Simulation summary

Q: What does r2SCAN+rVV10 give for Sn3Te2Cl2 (C2/m, no. 12)?
A: The hole mass m_h at 29 degrees from [101] is 0.077 m_e, the hole effective mass along [010] is 0.90 m_e and the hole mass m_h at 17 degrees from [10−1] is 1.0 m_e.

Task: estimate the r2SCAN result for Sr2CuRh3O8 (Cm, no. 8).
Answer: hole effective mass along the a axis 2.7 m_e, hole effective mass along [010] 3.5 m_e and effective hole mass along the ab-plane normal 28 m_e

Q: What does r2SCAN+rVV10 give for Pb3CdSe4 (R-3m, no. 166)?
A: The m* of holes parallel to the (001) plane is 0.30 m_e and the c-axis hole effective mass is 0.24 m_e.

Task: estimate the r2SCAN result for K2Al2O(PO4)2 (P-1).
Answer: hole mass m_h at 10 degrees from [1−11] 3.5 m_e, hole mass m_h at 16 degrees from [111] 6.1 m_e and m_h at 31° to the (100) plane normal 9.3 m_e

Q: What does r2SCAN+U give for PaUO4 (I41/amd, no. 141)?
A: The m* of holes parallel to the (001) plane is 6.5 m_e and the c-axis hole effective mass is 9.8 m_e.

Task: estimate the r2SCAN result for BaCrSe2F (P21/m).
Answer: c-axis hole effective mass 0.44 m_e, hole effective mass along [010] 0.69 m_e and hole effective mass perpendicular to the bc plane 9.7 m_e

Task: estimate the r2SCAN result for RbBi(SeO4)2 (P-3, no. 147).
Answer: m* of holes parallel to the (001) plane 9.0 m_e and c-axis hole effective mass 6.1 m_e

Task: estimate the r2SCAN+U result for CsAlVF6 (Imma).
Answer: hole effective mass along [010] 2.5 m_e

Q: What does r2SCAN+rVV10 give for C12H10Br4 (P-1, no. 2)?
A: The hole effective mass along the a axis is 1.5 m_e and the hole mass m_h at 13 degrees from [01−1] is 12 m_e.

Task: estimate the r2SCAN+rVV10 result for Rb2NbI4Br2 (C2/m, no. 12).
Answer: hole effective mass along [010] 6.5 m_e and effective hole mass along the ab-plane normal 7.0 m_e

Q: What does r2SCAN+rVV10 give for Y4Te2SeS4 (C2/m, no. 12)?
A: The hole effective mass along [010] is 0.48 m_e, the hole mass m_h at 2 degrees from [101] is 1.2 m_e and the hole mass m_h at 2 degrees from [10−1] is 1.6 m_e.

Q: What does r2SCAN give for Cu2HgGeSeS3 (Cm, no. 8)?
A: The m_h at 6° to the (100) plane normal is 0.55 m_e, the hole effective mass along [010] is 0.87 m_e and the m_h at 6° to [001] is 1.5 m_e.